{"formula": "AgIn₅S₈(100) slab", "sg": "#216", "xc": "r2SCAN+rVV10", "surface energy γ [J/m²]": 0.52}
{"formula": "RbHS", "sg": "Cmcm", "case": "at 1.5 GPa", "xc": "r2SCAN meta-GGA", "remark": "without LO-TO splitting", "highest optical phonon frequency at Γ [cm⁻¹]": 2637}
{"formula": "C₁₈H₁₈GeSn", "sg": "#2", "xc": "r2SCAN+rVV10", "average Bader volume of Sn [Å^3]": 21.4, "average Bader volume of Ge [Å^3]": 20.8, "average Bader volume of C [Å^3]": 11.9, "average Bader volume of H [Å^3]": 7.5}
{"formula": "chalcopyrite ZnGeSb₂", "case": "at 600 kelvin", "xc": "r2SCAN+rVV10", "lattice contribution to the thermal conductivity [W/m·K]": 7.3, "lattice contribution to thermal conductivity in the isotopically pure limit [W/m·K]": 7.4, "lattice thermal conductivity κ_L for 100 nm grains [W/m·K]": 3.7, "lattice thermal diffusivity (D_lat) [mm²/s]": 5.0, "heat capacity at constant volume (C_v) [MJ/(m³ K)]": 1.46, "heat-capacity-weighted anharmonic linewidth (% of frequency)": 1.6}
{"formula": "SrSnS2", "sg": "Cm", "case": "electrons", "xc": "r2SCAN + spin-orbit coupling", "remark": "The undoped crystal's own electrons and holes change the coefficient by 10 μV/K or more up to 10¹⁸ per cm³ at 900 K, and the second set's often at heavier doping and lower temperature too. Those values hang on the gap, and on giving electrons and holes the same relaxation time. r2SCAN usually makes a gap too narrow. HSE06 gives these bands a gap of 0.82 eV", "thermoelectric power at 900 K and a carrier density of 1e+18 cm⁻³ [μV/K]": -310, "thermoelectric power at 900 K and a carrier density of 1e+19 cm⁻³ [μV/K]": -337, "thermoelectric power at 900 K and a carrier density of 1e+20 cm⁻³ [μV/K]": -163}
{"formula": "Ti₅Fe₄Ru", "sg": "#123", "xc": "r2SCAN meta-GGA", "ΔE_f [eV per atom]": -0.34}
{"formula": "SnGeSi₂", "sg": "#122", "xc": "r2SCAN + spin-orbit coupling", "remark": "The undoped crystal's own electrons and holes change the coefficient by 10 μV/K or more up to 10¹⁹ per cm³ at 900 K, and the second set's often at heavier doping and lower temperature too. Those values hang on the gap, and on giving electrons and holes the same relaxation time. r2SCAN usually makes a gap too narrow. HSE06 gives these bands a gap of 0.97 eV", "intrinsic electrical conductivity in the a direction divided by the relaxation time at 600 K [×10¹⁸ per Ω m s]": 0.010, "intrinsic electrical conductivity in the a direction divided by the relaxation time at 900 K [×10¹⁸ per Ω m s]": 0.19, "σ_c/τ (undoped, 600 K) [×10¹⁸ per Ω m s]": 0.0076, "σ_c/τ (undoped, 900 K) [×10¹⁸ per Ω m s]": 0.16}
{"formula": "LaMg₃Zn", "sg": "#11", "xc": "r2SCAN meta-GGA", "absolute value of the nuclear quadrupole coupling constant of zinc [MHz]": 6.18, "highest nuclear quadrupole resonance frequency of zinc [MHz]": 1.68}
{"formula": "Mg₂IrSn₂", "sg": "#12", "xc": "r2SCAN meta-GGA", "interband part of Im ε(ω) at a photon energy of 3 eV": 13, "interband part of Im ε(ω) at a photon energy of 5 eV": 8.1}
{"formula": "HgCdTe₂(001) [zincblende (100)] deposited on MgTa₂O₆(100)", "xc": "r2SCAN+rVV10", "separation work [J/m²]": 0.42, "minimum distance across the interface d_min [Å]": 2.94, "interfacial dipole [eV]": -0.57}
{"formula": "Ti₂CuZn", "sg": "#225", "xc": "r2SCAN meta-GGA", "N_3d(E_F) of Ti in states/(eV·Ti atom)": 1.20, "N_3d(E_F) of Cu in states/(eV·Cu atom)": 0.16, "N_3d(E_F) of Zn in states/(eV·Zn atom)": 0.017}
{"formula": "FrTiPo2", "sg": "C2/c", "xc": "r2SCAN+rVV10", "ΔE_hull [meV per atom]": 0.0, "mass density [g/cc]": 6.51, "DFT+SOC formation energy [eV per atom]": -0.721}
{"formula": "FeTiSbO₆", "sg": "#102", "xc": "HSE06 hybrid DFT", "maximum absolute local magnetic moment on Fe (atomic-sphere integration) [μB]": 4.08}
{"formula": "Zr₂NiIr", "sg": "#31", "xc": "r2SCAN meta-GGA", "g(E_F) [per eV per atom]": 0.84}
{"formula": "CuInS₂(010) slab", "sg": "#33", "case": "top layer S, then CuIn", "xc": "r2SCAN meta-GGA", "average surface stress (f_xx + f_yy)/2 (positive in tension) [N/m]": 0.0}
{"formula": "Gd₃NbO₇", "sg": "#2", "xc": "r2SCAN and PBEsol", "electronic part of the relative permittivity (ε_el)": 5.22, "ionic permittivity": 37.1, "real part of the refractive index": 2.28, "optical birefringence": 0.077, "sub-gap reflectivity R": 0.153, "optical polarizability [Å³ per formula unit]": 21.1}
{"formula": "GeAt₄O₁₂", "sg": "#2", "case": "substitutional Cl impurity at the O site, lattice site 2i, frac. coords [0.16, 0.24, 0.88]", "xc": "r2SCAN with HSE06 band edges", "zero-phonon line (ZPL) for hole capture at q = -1 [eV]": 1.95, "structural relaxation energy after a defect of charge -1 captures a hole [eV]": 0.68, "average phonon energy for hole capture in charge state -1 [meV]": 40, "classical hole capture barrier from the configuration coordinate diagram (initial charge -1) [eV]": 0.58, "E_em (radiative h⁺ capture, initial charge -1) [eV]": 1.26, "photoluminescence linewidth at 300 K for recombination of a valence-band hole with the defect in charge state -1 [eV]": 0.48}
{"formula": "SrNbP", "sg": "#129", "xc": "r2SCAN+rVV10", "Re(ε) at 633 nm": 6.8, "imaginary part of the relative permittivity at 633 nm": 10}
{"formula": "Ni₃Pd₂Cu", "sg": "#12", "xc": "r2SCAN meta-GGA", "copper site moment [μB]": 0.05}
{"formula": "KY2F7", "sg": "Cmmm", "xc": "mBEEF", "conduction-band effective mass [mₑ]": 0.64}
{"formula": "LaMg9Al2", "sg": "I41/amd", "xc": "r2SCAN meta-GGA", "Re(ε) at 633 nm": -20, "imaginary part of the relative permittivity at 633 nm": 27}
{"formula": "CsReBr₄", "sg": "#61", "xc": "r2SCAN+rVV10", "splitting between the top valence band and the next same-spin band [eV]": 0.00}
{"formula": "Fe₃Co₄Ge(101) slab", "sg": "#123", "case": "top layer a half-occupied layer of FeGe, then 2 Co", "xc": "r2SCAN meta-GGA", "average surface stress (f_xx + f_yy)/2 (positive in tension) [N/m]": 2.4}
{"formula": "LiCuCO3", "sg": "Ibca", "xc": "r2SCAN shifted to the HSE06 gap", "refractive index in the long-wavelength limit": 1.85, "electronic part of the relative permittivity (ε_el)": 3.41, "real part of the complex refractive index at 589 nm": 1.90, "birefringence in the long-wavelength limit": 0.064, "birefringence (λ = 589 nm)": 0.105, "Abbe number": 21}